Calculated properties

We ran optPBE-vdW on orthorhombic In₄PAsSb₂ (Pmm2, no. 25) and found that its unit cell volume is 260.1 Å³ and its number of formula units Z is 1.